DFT results

Zn6CuPd (C2/m) by r²SCAN -> CIELAB lightness L* 85, CIELAB red-green coordinate a* 3, CIELAB yellow-blue coordinate b* 6, chroma C* 7
Sn2TlCl6 (C2/m) by r2SCAN+rVV10 -> CIELAB lightness L* 60, CIELAB red-green coordinate a* 5, CIELAB yellow-blue coordinate b* 39, chroma C* 39
Ga12Zn6Mg (R-3) by r²SCAN -> CIELAB lightness L* 93, CIELAB red-green coordinate a* 0.00, CIELAB yellow-blue coordinate b* 2, chroma C* 2
RhNi2Ca2Ge2 (Pmma) by r²SCAN -> CIELAB lightness L* 78, CIELAB red-green coordinate a* 2, CIELAB yellow-blue coordinate b* 3, chroma C* 4
Bi2MoZr6 (P-62m) by r²SCAN -> CIELAB lightness L* 77, CIELAB red-green coordinate a* 0.00, CIELAB yellow-blue coordinate b* 2, chroma C* 2
MnFeCo2 (P4/mmm) by r²SCAN -> CIELAB lightness L* 78, CIELAB red-green coordinate a* 1, CIELAB yellow-blue coordinate b* -1, chroma C* 1
ordered Ti2Ga0.5Al0.5 (C2/m) by r²SCAN -> CIELAB lightness L* 79, CIELAB red-green coordinate a* 1, CIELAB yellow-blue coordinate b* 0.00, chroma C* 1
AlAg3Te4 (I-42m) by r2SCAN+rVV10 -> CIELAB lightness L* 32, CIELAB red-green coordinate a* 18, CIELAB yellow-blue coordinate b* -23, chroma C* 29